Calculated properties

At the r2SCAN and HSE06 level, NaNpO2(CO3) in Pmn21 shows a static dielectric constant of 7.